Calculated properties

Compound, Symmetry, System, Theory, Remark, Density of electronic states g(E) within roughly 0.4 eV on either side of the Fermi level [states/eV per atom]
Ta2NbAl9, Fmmm, -, LAK, -, 0.146
TaNb7C4N4, C2, +0.8% biaxial strain in the (001) plane, r²SCAN+rVV10, -, 0.524
Au9Cd3Sn2Pb, R3, -, revPBE, -, 0.313
lithium indium telluride, P4/mmm, "neutral vacant Te site (Va_Te) (next to 4 In and 2 Li), 32-atom cell", PW91, doubtful, 0.391